First-principles data

With r2SCAN+rVV10, we obtain for amorphous Al67Hf33 oxide (remark: a learned potential made the glass) a vibrational entropy at 300 K of 1.89 k_B per atom and a phonon zero-point energy of 82.6 meV atom⁻¹.
Calculations on RhMoNbTa (F-43m) with PBEsol+DMFT yield an electronic specific heat coefficient of 10.508 mJ/(mol K²).
Calculations on Zn$_3$La (Pmmn) with DFT-r2SCAN yield an energy above hull (E$_{hull}$) of 41 meV atom⁻¹, an E$_{coh}$ of 2.43 eV/atom, a density of states at the Fermi energy of 0.63 per eV per atom, a Sommerfeld parameter γ from the bare DOS at E$_F$ of 5.96 mJ/(mol K²) and a theoretical density of 6.70 g/cc.
With PET-OMAD-S (machine-learned potential), we obtain for MgSiN2 (P3m1) a S at 298.15 K of 48.00 J/(mol K).
Calculations on InZn$_4$Se$_5$ (R3m) with r2SCAN+rVV10 yield an energy above hull (E$_{hull}$) of 109 meV atom⁻¹, an E$_{coh}$ of 2.97 eV/atom, a density of states at the Fermi energy of 0.10 per eV per atom, a Sommerfeld parameter γ from the bare DOS at E$_F$ of 2.3 mJ/(mol K²) and a theoretical density of 5.28 g/cc.
With r2SCAN+rVV10, we obtain for amorphous Hf67Y33 oxynitride with 22% N (remark: a learned potential made the glass) a vibrational entropy at 300 K of 2.54 k_B per atom and a phonon zero-point energy of 64.5 meV atom⁻¹.
Calculations on Co$_2$LuCaGe$_2$ (C2/m) with PBEsol+DMFT yield an electronic specific heat coefficient of 17.610 mJ/(mol K²).
Calculations on PtCo3Ni (R3m) (-1.5% uniaxial strain along [010]) with PBEsol+DMFT yield an electronic specific heat coefficient of 69.50 mJ/(mol K²).